DFT results

## CaLa2Te4 (I-42d), temperature: 300 K
r2SCAN+rVV10 results
third- to second-order force ratio F_3/F_2 in percent at classical thermal displacements: 18
percent of heat-carrying phonon scattering due to four-phonon processes: 13
coherence contribution to lattice thermal conductivity in percent: 19

## Pr5Si2O8(SeO3)3F (P-1), substitutional Cl on the O site, 2i Wyckoff site with reduced coordinates (0.36, 0.67, 0.09)
r2SCAN with HSE06 band edges results
zero-phonon line energy E_ZPL for capture of a hole by the defect with charge -1: 2.92 eV
lattice relaxation energy for hole capture by the -1 charge state: 0.94 eV
average phonon energy ⟨ħω⟩ for hole trapping at a defect of charge -1: 56 meV
S (Huang–Rhys, lower bound) for h⁺ capture at q = -1: 16.7
classical barrier ΔE_b for non-radiative hole capture in the -1 charge state: 1.05 eV
emission peak energy for radiative hole capture in charge state -1: 1.98 eV

## ZnWN2 (P6_3mc)
PBEsol results
atomic volume: 10.4 Å^3/atom

## Ti3MoN4 (Pm-3m), (210) slab, half a plane of Ti2N2 termination above TiMoN2
r²SCAN results
E_vac − E_F: 3.03 eV

## Ba0.5Pb0.5SnO3–SrZr0.75Hf0.25O3 heterointerface (substrate: Ba0.5Pb0.5SnO3(001))
a dielectric-dependent hybrid with spin–orbit coupling results
E_v(Ba0.5Pb0.5SnO3) - E_v(SrZr0.75Hf0.25O3): 0.378 eV
calculated energy gap of Ba0.5Pb0.5SnO3: 3.025 eV
calculated energy gap of SrZr0.75Hf0.25O3: 6.032 eV

## TaMo3Au2 (Amm2)
r²SCAN results
formation energy: 0.08 eV per atom

## Bi6SnSe10 (R-3m)
r2SCAN+rVV10 results
single-axis rms displacement u_rms (Bi, 0 K): 0.037 Å
single-axis rms displacement u_rms (Sn, 0 K): 0.045 Å
single-axis rms displacement u_rms (Se, 0 K): 0.045 Å

## Ag2NiF4 (Pbam)
r2SCAN+U results
mean Bader charge on silver atoms: 0.76 e
mean Bader charge on nickel atoms: 1.48 e
mean Bader charge on fluorine atoms: -0.75 e

## RbYCl4 (C2/c)
r2SCAN+rVV10 results
hole effective mass at 16 degrees from the crystallographic a direction: 1.8 m0
m_h* (∥ b): 7.0 m0
hole eff. mass (16° from ab-plane normal): 10 m0

## Zr3Cu4Si4 (Immm)
r²SCAN results
remark: without LO-TO splitting
highest optical phonon frequency at Γ: 394 cm⁻¹

## Mg3Ag (P63/mmc)
r²SCAN results
G-modulus: 28 GPa
Young's modulus (Y): 71 GPa

## MgPrNi4 (F-43m), neutral vacant Mg site, 24-atom supercell
PBEsol results
density of states within about 0.4 eV of the Fermi energy: 1.837 states/eV per atom
spin polarization near E_F: 68.29 %
net magnetic moment of the simulation cell (spin only): 4.356 Bohr magnetons
largest local magnetic moment (spin contribution): 1.669 Bohr magnetons